With r2SCAN+U+rVV10, we obtain for sodium thallium titanium chloride (NaTl$_{2}$TiCl$_{6}$) [P-1] a magnetic moment of 0.00 μB/atom.

Calculations on copper iron ruthenium oxide (CuFeRu$_{2}$O$_{6}$) [Ibca] with r2SCAN+U yield a magnetic moment of 0.10 μB/atom.

With r2SCAN+U, we obtain for CuBe2F6 [C2/c] a magnetic moment of 0.00 μB/atom.

With DFT-r2SCAN, we obtain for nickel gallium telluride (Ni$_{6}$GaTe$_{2}$) [I4mm] a magnetic moment of 0.00 μB/atom.

With r2SCAN+rVV10, we obtain for strontium aluminum phosphide (Sr$_{3}$AlP$_{3}$) [Cmce] a magnetic moment of 0.00 μB/atom.

Calculations on Y$_{2}$ScAl intermetallic [Imm2] with DFT-r2SCAN yield a magnetic moment of 0.00 μB/atom.

Calculations on Sc$_{4}$FeCu intermetallic [P4/mmm] with DFT-r2SCAN yield a magnetic moment of 0.00 μB/atom.

Calculations on Ni7Sn [P-6m2] (on the lattice of Ni7Ge) with DFT-HSE06 (remark: doubtful: a control may not isolate what it is meant to, or may not be quite as described) yield a magnetic moment of 0.64 μB/atom.